DFT results

compound; symmetry; case; functional; remark; result
AuCu₂GeTe₄; Fmm2; -; PBEsol; -; atomic volume 27 Å^3/atom
thortveitite-type indium pyrosilicate; -; O vacancy, Wyckoff position 2c at (0, 0, 0.5), growth conditions giving the defect its lowest formation energy; r2SCAN with HSE06 band edges; further charges may be stable; defect formation energy at mid-gap -0.33 eV
Al₂TeSe₂; I4₁md; at T = 300 K; r2SCAN+rVV10; -; "lattice heat conductivity 3.7 W/mK; lattice thermal conductivity without isotope scattering 3.8 W/mK; κph with boundary scattering for 100 nm grains 1.8 W/mK; lattice thermal diffusivity (D_lat) 2.8 mm²/s; isochoric volumetric heat capacity 1.33 MJ/(m³ K); heat-capacity-weighted anharmonic linewidth (% of frequency) 1.1"
CaZn₂N₂; P-3m1; -; derived from r2SCAN and from AFQMC on cohesion (with the RPA's size correction); -; volume-normalised AFQMC cohesive energy 0.2773 eV/Å³